Formula	Symmetry	Theory	Result
Ga2AuMg6	P-6, #174	r²SCAN	unit cell volume 175.1 Å³; number of atoms in the cell 9
BeY2SrO5	Ima2, #46	r²SCAN	cell volume 466.9 Å³; number of atoms in the cell 36
Mn3Ca2Ba2HgO8	P4/mmm, #123	DFT-LDA	unit cell volume (Z = 1) 221.4 Å³
Ga4NiRu3	R-3m, #166	SevenNet-l3i5 (machine-learned potential)	conventional cell volume (hexagonal axes) 325.7 Å³; number of atoms in the cell 24
Co2SnSi	Imm2	MACE-MPA-0 (machine-learned potential)	conventional cell volume 355.1 Å³; number of formula units Z 6
WAsI	Pm, #6	vdW-DF-C09	unit cell volume (Z = 4) 273.1 Å³; volume per atom 22.76 Å³
zirconium monotelluride (ZrTe)	P-6m2, #187	r2SCAN+rVV10	cell volume V (2 atoms) 47.98 Å³
In2BaAs2	P63/mmc, #194	r2SCAN+rVV10	unit cell volume (10 atoms) 298.5 Å³
SnPbFr	P4/nmm, #129	r²SCAN	unit-cell volume 260.5 Å³; number of formula units Z 2; volume per atom 43.41 Å³
AlMnPt2	P4/mmm, #123	r²SCAN	cell volume 58.00 Å³; number of formula units Z 1
NpAcO4	P21/c, #14	GGA-PBEsol	volume of the conventional unit cell 183.8 Å³; number of atoms in the cell 12; volume per atom 15.32 Å³
Pt2Rh2Ca3Ge4	Immm, #71	r²SCAN	volume of the unit cell (Z = 2) 433.6 Å³
LaNiRh2Ga4	R-3m	r²SCAN	unit cell volume (hexagonal axes) 407.0 Å³; number of formula units Z 3
cobalt arsenide sulfide (CoAsS)	P213, #198	r²SCAN	cell volume (Z = 4) 171.8 Å³
Hg3SbS4Cl	P63mc, #186	r2SCAN+rVV10	volume of the unit cell (18 atoms) 451.3 Å³
pseudobrookite-type trititanium pentaoxide	-	r²SCAN	unit cell volume (32 atoms) 369.3 Å³; volume per atom 11.54 Å³
indium selenide iodide (InSeI)	R3m, #160	r2SCAN+rVV10	unit cell volume (hexagonal axes) 307.3 Å³; number of formula units Z 3
InBi2AsTa4O16	P1	r²SCAN	conventional cell volume 311.5 Å³; number of atoms in the cell 24
C6H10O5	C2, #5	r2SCAN+rVV10	unit cell volume 661.9 Å³; number of formula units Z 4
TlSbO3	R-3, #148	r²SCAN	unit cell volume (hexagonal axes, 30 atoms) 548.7 Å³
Al2CuZnPd4	Cmmm, #65	GGA-PBEsol	volume of the unit cell 217.9 Å³; number of formula units Z 2
ZnHgSe2	I-42d, #122	r2SCAN+rVV10	cell volume V 406.7 Å³; number of formula units Z 4; volume per atom 25.42 Å³
AlZn3Pt3Ge	Amm2, #38	GGA-PBE	cell volume V 242.8 Å³; number of formula units Z 2
Cu2ZrS3	C2/m	r²SCAN	unit cell volume 451.5 Å³; number of atoms in the cell 24; volume per atom 18.81 Å³